DFT results

| crystal | symmetry | theory | remark | magnetic moment per formula unit [μB] |
|---|---|---|---|---|
| GaBP2 | R3m | r2SCAN meta-GGA | - | 0.00 |
| monoclinic K2FeS2O6 | C2/m | PBE+U | - | 0.00 |
| tetragonal MnIr4 | I4/m | DFT (PBEsol) | not the ground state | 1.89 |
| tetragonal Hg4BeTe5 | I-4 | r2SCAN+rVV10 | - | 0.00 |
| cubic Hg3BeTe4 | P-43m | r2SCAN meta-GGA | - | 0.00 |
| RbLa(SeO3)2 | C2/c | r2SCAN+rVV10 | - | 0.00 |
| monoclinic Bi2RuFeO6 | C2/m | r2SCAN+rVV10 | another spin order may be lower | 6.02 |
| orthorhombic TaTiCo4Al4 | Cmmm | rVV10+SOC | another spin order may be lower | 5.31 |
| tetragonal BaPt2B2 | I4/mmm | DFT-LDA | - | 0.00 |
| orthorhombic BaNiF4 | Cmc21 | HSE06 hybrid DFT | - | 0.00 |
| GaTa3N6 | Pna21 | r2SCAN meta-GGA | - | 0.00 |
| tetragonal CrTi3N3 | P4/mmm | r2SCAN meta-GGA | - | 0.00 |
| hexagonal W5MoTe12 | P-62m | HSE06 hybrid DFT | - | 0.00 |
| rocksalt EuS | - | r2SCAN0 | - | 7.0 |
| trigonal MgCdCo4O6 | P3m1 | DFT (PBE) | another spin order may be lower | 11.99 |
| cubic CrCo3 | Pm-3m | HISS | doubtful: the cell isn't fully relaxed | 8.98 |
| monoclinic Lu2Zn2O5 | Pc | r2SCAN meta-GGA | - | 0.00 |
| Gd3BiSn4O14 | R-3m | r2SCAN meta-GGA | - | 7.00 |
| monoclinic In2Te5 | Cc | HSE06+D3 | - | 0.00 |
| Eu2Cu6P5 | I4/mmm | PBE+U | - | 13.87 |
| orthorhombic Ta2Te5 | Pnma | r2SCAN+rVV10 | - | 0.00 |
| Cs2NaCoCl6 | Fm-3m | DFT (PBE) | - | 0.00 |
| NiPd6Pt2 | C2/m | r2SCAN meta-GGA | - | 3.41 |
| LiBaLaWO6 | P1 | HSE06 hybrid DFT | - | 0.00 |